First-principles data

1T-HfSe2 [P-3m1], interstitial Hf
functional: r2SCAN+rVV10 with HSE06 band edges
transition level above valence band (+4/+3): 0.68 eV
transition level below conduction band (+4/+3): 0.47 eV

ordered Sn0.75Ge0.25O2 [Immm, #71], F at the O position (F(O)), Wyckoff position 8m (0.27, 0, 0.19)
functional: HSE06
transition level above valence band (+1/0): 2.87 eV
transition level below conduction band (+1/0): 0.02 eV